First-principles data

At the r²SCAN level, ZnNaHP2O7 (P-1, triclinic) shows a shortest H–O bond length of 1.05 angstrom, a shortest P–O bond length of 1.50 angstrom, a shortest Zn–O bond length of 2.02 angstrom and a shortest Na–O bond length of 2.35 angstrom. According to r²SCAN + SOC, Ru4V3Nb (P4/mmm, tetragonal) has a magneto-crystalline anisotropy energy density K_MCA of 0.0081 MJ/m³ and a magnetocrystalline anisotropy energy of 0.0057 meV per magnetic atom. According to HSE06 + SOC, Hg0.0625Zn0.9375Te/MgS on Hg0.1875Cd0.8125S(110) has a conduction band offset Ec(MgS) − Ec(Hg0.0625Zn0.9375Te) of -0.290 eV, a valence band offset Ev(Hg0.0625Zn0.9375Te) − Ev(MgS) of 2.52 eV, a calculated band gap of Hg0.0625Zn0.9375Te of 1.76 eV and a calculated band gap of MgS of 3.98 eV. According to r²SCAN with HSE06 band edges, a platinum vacancy in Pt2RbS3 (R-3m, rhombohedral) (Wyckoff 9e, x = 0.5, y = 0, z = 0) (remark: further charges may be stable) has a (2+/1+) charge transition level above the VBM of 0.41 eV, a (2+/1+) charge transition level below the CBM of 1.76 eV, a (1+/0) charge transition level above the VBM of 0.66 eV and a (1+/0) charge transition level below the CBM of 1.51 eV. At the r²SCAN level, Ru2LaSiAs (I4mm, tetragonal) shows a lightness in the CIE L*a*b* color space of 72, a redness (a*) of -1, a color parameter b* of 2 and a CIELAB chroma C* of 3. At the r²SCAN+rVV10 level, NpNa2GeTe4 (P2/m, monoclinic) shows an atomic volume of 30.5 Å³/atom. At the r²SCAN+rVV10 level, C12H15IO6 (P21, monoclinic) shows a principal EFG component Vzz at the I site of 112 ×10²¹ V/m², an asymmetry parameter of the electric field gradient at I of 0.13, a magnitude of e²qQ/h at the I site of 1857 MHz and a position of the highest-frequency peak in the iodine NQR spectrum of 555 MHz. According to GGA-PBEsol, ZnY2DyMg3Si2 (Amm2, orthorhombic) has a ΔEf of -0.55 eV/atom. According to r²SCAN, amorphous Si19.5Al12.5Li7O61.1 (remark: a learned potential made the glass) has a static k value of 5.156. At the MACE-MPA-0 (machine-learned potential) level, CuRb2Cl3 (I4/mmm, tetragonal) shows a G_Hill of 6.41 GPa, a Young's modulus E in the Hill approximation of 16.50 GPa, a C11 of 16.87 GPa, a C12 of 8.26 GPa, a C13 of 6.31 GPa and a C33 of 50.99 GPa. At the r²SCAN level, Al2Pd3Ti4 (C2/m, monoclinic) shows a d(log moment)/d(log volume) of 1.78 and a bulk modulus under hydrostatic loading of 140 GPa. According to r²SCAN, Mg4GeSi (P4/mmm, tetragonal) (temperature: 600 K) has a 3rd-order/2nd-order force ratio in percent for thermal displacements with classical statistics of 27, a percentage contribution of four-phonon processes to the scattering of heat-carrying phonons of 13 and a coherence contribution to lattice thermal conductivity in percent of 7. According to HSE, Cu3Mn2F12·12H2O (P-1) has a maximum absolute site-projected moment within Mn spheres of 3.29 Bohr magnetons and a maximum absolute site-projected moment within Cu spheres of 0.80 Bohr magnetons. According to r²SCAN, U3PaCs2O12 (R-3m, rhombohedral) has a net magnetization of 0.06 μB/atom. According to r²SCAN, Ba4PtO (Cmcm) has a bulk elastic modulus of 16 GPa. At the HSE level, BeCaSi2O6 (C2/c, monoclinic) shows a calculated smallest direct gap of 6.88 eV and a calculated Eg^SOC of 6.83 eV. According to r²SCAN+rVV10, amorphous Hf18Si9La7.6O65.4 (remark: a learned potential made the glass; this method failed its lab check; its conductivities tend to be low) has a thermal conductivity (Allen-Feldman, 100 K) of 0.354 W/mK, a thermal conductivity (Allen-Feldman, 150 K) of 0.476 W/mK, a thermal conductivity (Allen-Feldman, 200 K) of 0.566 W/mK, a thermal conductivity (Allen-Feldman, 250 K) of 0.631 W/mK, a thermal conductivity (Allen-Feldman, 400 K) of 0.737 W/mK and a thermal conductivity (Allen-Feldman, 500 K) of 0.771 W/mK. According to r²SCAN, Mn4GeS8 (F222, orthorhombic) has an atomic volume of 20.2 Å³/atom. According to r²SCAN+rVV10, Sn5O6 (P21/c) (at 300 K) has a κL along a of 1.5 W/mK, a lattice thermal conductivity along the b axis of 4.8 W/mK and a lattice thermal conductivity along [001] of 6.3 W/mK. According to PET-OMAD-S (machine-learned potential), HgY (Pm-3m) has a G_Hill of 26.66 GPa, a Young's modulus E in the Hill approximation of 70.63 GPa, a C11 of 90.44 GPa, a C12 of 55.45 GPa, a C44 of 35.36 GPa and a Poisson's ratio (Voigt–Reuss–Hill average) of 0.325. At the r²SCAN+rVV10 level, Ac2CeNa3Se6 (C2/m, monoclinic) shows a modulus of the Ce atomic spin moment with SO coupling of 1.01 Bohr magnetons. At the r²SCAN level, Sc4PN2 (Cmcm, orthorhombic) shows a d(log moment)/d(log volume) of -0.12 and a bulk modulus under hydrostatic loading of 143 GPa. At the r²SCAN level, RhRu2Y3 (P4/mmm, tetragonal) shows a N_4d(EF) of Y in states/(eV·Y atom) of 0.35, a N_4d(EF) of Ru in states/(eV·Ru atom) of 0.47 and a N_4d(EF) of Rh in states/(eV·Rh atom) of 0.34. According to r²SCAN, AlB2-type Ga2Ba (P6/mmm, hexagonal) has a Drude plasma energy of 2.9 eV, a root-mean-square Fermi velocity of 0.39 ×10⁶ m/s, a density of states at the Fermi level for both spins of 0.62 per eV per atom, an electron-phonon interaction constant λel-ph of 0.50, a λtr of 0.63 and a phonon energy at which the cumulative transport electron-phonon coupling reaches half its total of 11 meV.